Simulation summary

Within r2SCAN, the Ba-Rh-Sn compound BaRh2Sn2 in P21/c is found to have an electrons per atom (filled shells, Ba 5p) of 6.0, a band centre from the Fermi level (filled shells, Ba 5p) of -13.82 eV, an electrons per atom (filled shells, Rh 4d) of 8.6, a band centre from the Fermi level (filled shells, Rh 4d) of -2.29 eV, an electrons per atom (filled shells, Sn 5s) of 1.5 and a band centre from the Fermi level (filled shells, Sn 5s) of -7.67 eV.

Within r2SCAN+rVV10, HfRb2Br2Cl4 in I4/mmm is found to have an electrons per atom (filled shells, Rb 4p) of 6.0, a band centre from the valence band top (filled shells, Rb 4p) of -8.97 eV, an electrons per atom (filled shells, Hf 5d) of 2.5, an electrons per atom (filled shells, Br 4p) of 5.5, a band centre from the valence band top (filled shells, Br 4p) of -1.14 eV and an electrons per atom (filled shells, Cl 3p) of 5.5.

Within r2SCAN, the Y-In-Ga compound Y3In2Ga2 in C2/m is found to have an electrons per atom (filled shells, Ga 4s) of 1.0, a band centre from the Fermi level (filled shells, Ga 4s) of -6.99 eV, an electrons per atom (filled shells, Ga 4p) of 2.4 and a band centre from the Fermi level (filled shells, Ga 4p) of -2.74 eV.

C8H4Cu3IN8 in C2/m was studied in r2SCAN+rVV10, where its electrons per atom (filled shells, H 1s) equals 0.7, its band centre from the valence band top (filled shells, H 1s) equals -6.90 eV, its electrons per atom (filled shells, I 5p) equals 5.5 and its band centre from the valence band top (filled shells, I 5p) equals -3.05 eV.

Within r2SCAN+rVV10, cesium rubidium silver antimonide (CsRbAgSb) in Ama2 is found to have an electrons per atom (filled shells, Cs 5p) of 6.0, a band centre from the valence band top (filled shells, Cs 5p) of -9.40 eV, an electrons per atom (filled shells, Rb 4p) of 6.0, a band centre from the valence band top (filled shells, Rb 4p) of -12.14 eV, an electrons per atom (filled shells, Ag 4d) of 9.9 and a band centre from the valence band top (filled shells, Ag 4d) of -3.85 eV.

Hg2LiIO6 in R-3 was studied in r2SCAN, where its electrons per atom (filled shells, Hg 5d) equals 9.9, its band centre from the valence band top (filled shells, Hg 5d) equals -4.81 eV, its electrons per atom (filled shells, I 5p) equals 1.4, its band centre from the valence band top (filled shells, I 5p) equals -6.34 eV, its electrons per atom (filled shells, O 2p) equals 5.0 and its band centre from the valence band top (filled shells, O 2p) equals -2.62 eV.

Within r2SCAN, Y2Pt9Bi in P4/mmm is found to have an electrons per atom (filled shells, Y 4d) of 2.2, a band centre from the Fermi level (filled shells, Y 4d) of -3.53 eV, an electrons per atom (filled shells, Pt 5d) of 9.0, a band centre from the Fermi level (filled shells, Pt 5d) of -3.13 eV, an electrons per atom (filled shells, Bi 6s) of 1.8 and a band centre from the Fermi level (filled shells, Bi 6s) of -11.52 eV.

Within r2SCAN+U, FrCo3O6 in C2/m is found to have an electrons per atom (filled shells, Co 3d) of 7.0, a band centre from the valence band top (filled shells, Co 3d) of -2.88 eV, an electrons per atom (filled shells, O 2p) of 4.9 and a band centre from the valence band top (filled shells, O 2p) of -2.97 eV.

Within r2SCAN, LaMnRuC2 in I-4m2 is found to have an electrons per atom (filled shells, Ru 4d) of 7.0, a band centre from the Fermi level (filled shells, Ru 4d) of -3.87 eV, an electrons per atom (filled shells, C 2p) of 3.2 and a band centre from the Fermi level (filled shells, C 2p) of -4.30 eV.

YTl3Sb2Te6 in C2/m was studied in r2SCAN+rVV10, where its electrons per atom (filled shells, Tl 6s) equals 1.9, its band centre from the valence band top (filled shells, Tl 6s) equals -5.09 eV, its electrons per atom (filled shells, Tl 6p) equals 1.1, its electrons per atom (filled shells, Y 4d) equals 1.8, its electrons per atom (filled shells, Sb 5s) equals 1.9 and its band centre from the valence band top (filled shells, Sb 5s) equals -8.80 eV.

yttrium ruthenium indium silicide (Y2Ru5InSi2) in P4/mbm was studied in r2SCAN, where its electrons per atom (filled shells, In 5p) equals 2.2, its band centre from the Fermi level (filled shells, In 5p) equals -2.64 eV, its electrons per atom (filled shells, Si 3p) equals 2.6 and its band centre from the Fermi level (filled shells, Si 3p) equals -3.92 eV.

Within r2SCAN, the Mn-Pd-Ag compound MnPd12Ag3 in P4/mmm is found to have an electrons per atom (filled shells, Mn 3d) of 5.4, a band centre from the Fermi level (filled shells, Mn 3d) of -2.88 eV, an electrons per atom (filled shells, Pd 4d) of 9.4, a band centre from the Fermi level (filled shells, Pd 4d) of -2.39 eV, an electrons per atom (filled shells, Ag 4d) of 9.8 and a band centre from the Fermi level (filled shells, Ag 4d) of -4.29 eV.

Within r2SCAN, the Mn-Fe-Ga compound Mn4Fe3Ga2 in P-1 is found to have an electrons per atom (filled shells, Ga 4p) of 2.9 and a band centre from the Fermi level (filled shells, Ga 4p) of -3.55 eV.

Within r2SCAN, HfRhSn in P-62c is found to have an electrons per atom (filled shells, Hf 5d) of 2.9, a band centre from the Fermi level (filled shells, Hf 5d) of -2.70 eV, an electrons per atom (filled shells, Rh 4d) of 8.4, a band centre from the Fermi level (filled shells, Rh 4d) of -3.03 eV, an electrons per atom (filled shells, Sn 5s) of 1.3 and a band centre from the Fermi level (filled shells, Sn 5s) of -8.50 eV.

Within r2SCAN, calcium palladium platinum silicide (CaPdPtSi2) in I-4m2 is found to have an electrons per atom (filled shells, Pd 4d) of 9.3, a band centre from the Fermi level (filled shells, Pd 4d) of -4.04 eV, an electrons per atom (filled shells, Pt 5d) of 9.1, a band centre from the Fermi level (filled shells, Pt 5d) of -4.27 eV, an electrons per atom (filled shells, Si 3p) of 3.1 and a band centre from the Fermi level (filled shells, Si 3p) of -3.88 eV.

Within r2SCAN, the Y-Nb-Pd-Sn compound YNbPd2Sn2 in Pmn21 is found to have an electrons per atom (filled shells, Y 4d) of 2.1, a band centre from the valence band top (filled shells, Y 4d) of -2.13 eV, an electrons per atom (filled shells, Nb 4d) of 4.1, a band centre from the valence band top (filled shells, Nb 4d) of -2.12 eV, an electrons per atom (filled shells, Pd 4d) of 9.2 and a band centre from the valence band top (filled shells, Pd 4d) of -3.84 eV.

BaZnCO3F2 in P63/m was studied in r2SCAN, where its electrons per atom (filled shells, Ba 5p) equals 6.0, its band centre from the valence band top (filled shells, Ba 5p) equals -9.96 eV, its electrons per atom (filled shells, Zn 3d) equals 10, its band centre from the valence band top (filled shells, Zn 3d) equals -3.69 eV, its electrons per atom (filled shells, C 2p) equals 1.4 and its band centre from the valence band top (filled shells, C 2p) equals -5.94 eV.

Within r2SCAN+rVV10, C18H14Cl2N2Pd in C2/c is found to have an electrons per atom (filled shells, C 2p) of 2.8, a band centre from the valence band top (filled shells, C 2p) of -5.06 eV, an electrons per atom (filled shells, Cl 3p) of 5.5 and a band centre from the valence band top (filled shells, Cl 3p) of -1.69 eV.

Within r2SCAN, scandium nickel aluminum germanide (Sc2Ni4AlGe3) in P-4m2 is found to have an electrons per atom (filled shells, Sc 3d) of 1.8, a band centre from the Fermi level (filled shells, Sc 3d) of -2.11 eV, an electrons per atom (filled shells, Ni 3d) of 8.9, a band centre from the Fermi level (filled shells, Ni 3d) of -2.29 eV, an electrons per atom (filled shells, Al 3p) of 2.3 and a band centre from the Fermi level (filled shells, Al 3p) of -4.05 eV.

C7H6Cu2I2N2 in P21/c was studied in r2SCAN+rVV10, where its electrons per atom (filled shells, H 1s) equals 0.6, its band centre from the valence band top (filled shells, H 1s) equals -7.01 eV, its electrons per atom (filled shells, I 5p) equals 5.4 and its band centre from the valence band top (filled shells, I 5p) equals -3.27 eV.

Within r2SCAN+rVV10, C15H18O3S in P21 is found to have an electrons per atom (filled shells, C 2p) of 2.9, a band centre from the valence band top (filled shells, C 2p) of -4.33 eV, an electrons per atom (filled shells, H 1s) of 0.7, a band centre from the valence band top (filled shells, H 1s) of -4.91 eV, an electrons per atom (filled shells, O 2p) of 4.7 and a band centre from the valence band top (filled shells, O 2p) of -3.29 eV.

Within r2SCAN+rVV10, C19H15BiO4S in P-1 is found to have an electrons per atom (filled shells, Bi 6p) of 1.9, a band centre from the valence band top (filled shells, Bi 6p) of -3.08 eV, an electrons per atom (filled shells, O 2p) of 4.6, a band centre from the valence band top (filled shells, O 2p) of -4.64 eV, an electrons per atom (filled shells, S 3p) of 1.7 and a band centre from the valence band top (filled shells, S 3p) of -8.03 eV.

rubidium actinium neptunium sulfide (Rb2Ac2NpS6) in C2/m was studied in r2SCAN+rVV10, where its electrons per atom (filled shells, Rb 4p) equals 6.0, its band centre from the valence band top (filled shells, Rb 4p) equals -10.40 eV, its electrons per atom (filled shells, Ac 6d) equals 1.7, its electrons per atom (filled shells, Ac 5f) equals 0.5, its band centre from the valence band top (filled shells, Ac 5f) equals -2.63 eV and its electrons per atom (filled shells, Np 6d) equals 2.3.

indium chromium fluoride (In2CrF5) in C2/m was studied in r2SCAN+U+rVV10, where its electrons per atom (filled shells, In 5s) equals 1.7, its band centre from the valence band top (filled shells, In 5s) equals -2.18 eV, its electrons per atom (filled shells, In 5p) equals 0.6, its band centre from the valence band top (filled shells, In 5p) equals -4.06 eV, its electrons per atom (filled shells, Cr 3d) equals 3.9 and its band centre from the valence band top (filled shells, Cr 3d) equals -3.70 eV.

hexagonal MnTmO3 in P63cm was studied in r2SCAN+U, where its electrons per atom (filled shells, Tm 5d) equals 1.2, its band centre from the valence band top (filled shells, Tm 5d) equals -3.41 eV, its electrons per atom (filled shells, Mn 3d) equals 4.9, its band centre from the valence band top (filled shells, Mn 3d) equals -3.19 eV, its electrons per atom (filled shells, O 2p) equals 5.0 and its band centre from the valence band top (filled shells, O 2p) equals -2.82 eV.

francium chloride (FrCl4) in P21/c was studied in r2SCAN+rVV10, where its electrons per atom (filled shells, Cl 3p) equals 5.2 and its band centre from the valence band top (filled shells, Cl 3p) equals -1.84 eV.

Within r2SCAN+rVV10, rubidium nickel uranium telluride (RbNiUTe3) in P21/m is found to have an electrons per atom (filled shells, Rb 4p) of 6.0, a band centre from the Fermi level (filled shells, Rb 4p) of -11.72 eV, an electrons per atom (filled shells, Ni 3d) of 8.9, a band centre from the Fermi level (filled shells, Ni 3d) of -1.47 eV, an electrons per atom (filled shells, U 6d) of 2.6 and an electrons per atom (filled shells, U 5f) of 2.9.

niobium nickel phosphide (NbNiP) in Pnma was studied in r2SCAN, where its electrons per atom (filled shells, Nb 4d) equals 4.5, its band centre from the Fermi level (filled shells, Nb 4d) equals -3.36 eV, its electrons per atom (filled shells, Ni 3d) equals 8.8, its band centre from the Fermi level (filled shells, Ni 3d) equals -2.81 eV, its electrons per atom (filled shells, P 3p) equals 3.7 and its band centre from the Fermi level (filled shells, P 3p) equals -5.75 eV.

the Mg-Pd-In compound MgPdIn4 in Cmcm was studied in r2SCAN, where its electrons per atom (filled shells, Pd 4d) equals 9.4, its band centre from the Fermi level (filled shells, Pd 4d) equals -3.59 eV, its electrons per atom (filled shells, In 5s) equals 1.1, its band centre from the Fermi level (filled shells, In 5s) equals -5.61 eV, its electrons per atom (filled shells, In 5p) equals 2.2 and its band centre from the Fermi level (filled shells, In 5p) equals -3.36 eV.

Rb3CmP2S8 in P21 was studied in r2SCAN+rVV10, where its electrons per atom (filled shells, S 3p) equals 4.7 and its band centre from the valence band top (filled shells, S 3p) equals -2.27 eV.

Within r2SCAN, Mg2AgAu5 in I4/mmm is found to have an electrons per atom (filled shells, Ag 4d) of 9.9, a band centre from the Fermi level (filled shells, Ag 4d) of -5.11 eV, an electrons per atom (filled shells, Au 5d) of 9.8 and a band centre from the Fermi level (filled shells, Au 5d) of -4.81 eV.

Within r2SCAN+U, KBa2CeF8 in I-4m2 is found to have an electrons per atom (filled shells, Ce 4f) of 1.2, a band centre from the valence band top (filled shells, Ce 4f) of -0.37 eV, an electrons per atom (filled shells, F 2p) of 5.6 and a band centre from the valence band top (filled shells, F 2p) of -5.07 eV.